Calculated properties

Experimentally, La2O2(SO4) (C2/c) has a band gap of 5.3 eV (monoclinic). Within DFT-HSE06, La2O2(SO4) (C2/c) is found to have a calculated E_gap of 6.80 eV.
ThOTe (P4/nmm) was studied in r²SCAN, on the structure from r²SCAN, of the electrons alone, at long wavelengths, where its refractive index n (r2SCAN) equals 2.857 and its r2SCAN birefringence equals 0.417.
FeTi₂O₆ (No. 136) was studied in r²SCAN+U, where its cell volume per atom equals 10.4 A^3/atom.
Within AM05, La₂Ni₃MnGa₄ (No. 115) is found to have a magnetic moment of 0.27 μB per atom.
YSc₂O₄ (No. 6) was studied in DFT-r2SCAN, where its bulk modulus K equals 166 GPa.
BaNiFeF7 (Cc) was studied in r²SCAN+U, where its cell volume per atom equals 13.1 A^3/atom.
K3Li3As2 (R-3m) was studied in r²SCAN+rVV10 shifted to the HSE06 gap, where its RI at 589 nm (polarization ⊥ c) equals 3.02 and its index of refraction for c-polarized light (589 nm) equals 2.85.
Ag₃OF (No. 12) was studied in DFT-r2SCAN, where its resistivity–mean free path product along the worst axis equals 378 ×10⁻¹⁶ Ω m².